First-principles data

Within DFT-PBE, Li8MgMn3Ni4 [P-43m] (remark: another spin order may be lower) is found to have a total magnetic moment of 12.22 μB per formula unit.
Within DFT-PBEsol, Hf6ZrTiP2 [P4/mmm] (remark: another spin order may be lower) is found to have a total spin moment of 0.60 μB per formula unit.
tetragonal FeCoNi [No. 107] was studied in DFT (LDA), where its total magnetic moment equals 4.68 μB per formula unit.
cubic Ba2AlNpS6 [No. 225] was studied in DFT-r2SCAN, where its total magnetic moment per formula unit equals 2.0 μB.
orthorhombic HoCoGe2 [No. 63] was studied in DFT-r2SCAN (remark: 4f moments left out), where its net moment m per formula unit equals 0.00 Bohr magnetons.
rhombohedral Cu2CrI6 [No. 146] was studied in rev-vdW-DF2 (remark: another spin order may be lower), where its magnetic moment equals 2.67 μB/formula unit.
Within DFT-r2SCAN, ZnPdScO4 [C2/c] is found to have a total magnetic moment per formula unit of 0.00 μB.
tetragonal VGa [No. 123] was studied in DFT-r2SCAN, where its total spin moment equals 0.00 μB/formula unit.